Y2Fe2Ga2C (space group C2/m) by r2SCAN + spin-orbit coupling → anisotropy energy E_ani 0.27 meV per magnetic atom
CaMn(SO4)2 (space group C2/m) by r2SCAN + spin-orbit coupling → anisotropy energy E_ani 0.021 meV per magnetic atom
MnB2 (space group Pmmn) by r2SCAN + spin-orbit coupling → anisotropy energy E_ani 0.021 meV per magnetic atom